DFT results

r²SCAN gives Mn3MoO6 (space group R-3) a cell volume V (hexagonal axes, 60 atoms) of 687.0 Å³ and a volume per atom of 11.45 Å³.
PBE gives hexagonal indium mononitride a conventional cell volume of 64.49 Å³ and a number of atoms in the cell of 4.
MACE-MPA-0 (machine-learned potential) gives TiO2 (space group P3221) a unit cell volume (Z = 3) of 177.4 Å³.
r²SCAN predicts that CaNi2Ge (space group P63/mmc, #194) has a cell volume of 139.3 Å³ and a number of atoms in the cell of 8.
PET-OMat-S+D3(BJ) (machine-learned potential) gives BN (space group F-43m) a unit cell volume of 46.80 Å³ and a number of formula units Z of 4.
r²SCAN predicts that TaSn (space group P6/mmm, #191) has a unit cell volume (Z = 3) of 138.2 Å³ and a volume per atom of 23.04 Å³.
r2SCAN+rVV10 gives ScTe2 (space group Immm, #71) a volume of the conventional unit cell (12 atoms) of 324.0 Å³.
PET-OMAD-S (machine-learned potential) predicts that LaGa2Si2 (space group P-3m1) has a conventional cell volume of 105.1 Å³ and a number of atoms in the cell of 5.